Calculations on Fe2PtCu2Ni2 (space group C2/m, No. 12) with DFT (PBEsol) yield a formation energy of -0.02 eV/atom.